First-principles data

* HPN₂ (100) surface in P2₁2₁2₁, 9.3 Å film: HISS surface ionization energy 7.06 eV
* Sm3Tl5 in Cmcm: r2SCAN ε″ (interband, 0.5 eV) 66, ε″ (interband, 0.75 eV) 47, ε″ (interband, 1 eV) 42, ε″ (interband, 1.25 eV) 32, ε″ (interband, 1.5 eV) 28, ε″ (interband, 2 eV) 21
* MnNiPdAu in I4̄m2: r2SCAN electron occupation of the 5d subshell per gold atom 9.7, Au 5d-band center vs. EF (occupied states) -5.02 eV
* Sm₂Si₂O₇ in P2₁/c: r2SCAN C46 16.4 GPa
* Co₂CuAl₃ (110) surface in P4/mmm, 10.0 Å film: r2SCAN WF 4.88 eV
* Ba₂Pt₂InSn₃ in Cm: r2SCAN real part ε1 of the complex permittivity for 633 nm light 1.7, Im(ε) at 633 nm 14
* CdInPSe in R3m: PBEsol calculated energy band gap 0.45 eV
* Rb₂SmHoTe₄ in P2/m: r2SCAN+rVV10 effective mass of holes in the b direction 0.38 m_e, mh* (∥ a) 0.38 m_e, out-of-plane hole effective mass (⊥ ab) 2.5 m_e
* amorphous Ni-Au-P alloy (22 at.% Au and 17 at.% P, balance Ni): r2SCAN (remark: a learned potential made the glass; the alloy has partly unmixed) Kubo–Greenwood ρdc at 300 K 111 μΩ·cm
* NbTiMoS₆ in P3m1: rev-vdW-DF2 volume per atom 18.5 Å3/atom
* scheelite-type SrCrO₄, at 600 K: r2SCAN cutoff frequency for 50% of the phonon heat transport 67 cm^-1, cutoff frequency for 90% of the phonon heat transport 368 cm^-1
* BiInS3 in Pnma, Bi vacancy: r2SCAN+rVV10 with HSE06 band edges (remark: further charges may be stable) ε(+3/+1) − Ev 0.53 eV, Ec − ε(+3/+1) 1.64 eV, ε(+1/−3) − Ev 1.27 eV, Ec − ε(+1/−3) 0.91 eV
* Fr2NaBiI6 in Fm-3m: r2SCAN+rVV10 energy above hull (E_hull) 26 meV/atom, D_calc 5.23 g cm⁻³, SOC-corrected formation energy -1.166 eV per atom
* TaNbPd in P4/nmm: MS-B86bl volume per atom 16.8 Å3/atom
* CoNi₂, (001) thin film, about 10 Å thick: PBEsol WF 4.93 eV
* Y₃C₄ (001) surface in P4/mnc, outermost layer C, subsurface Y₅C₄: r2SCAN WF 3.40 eV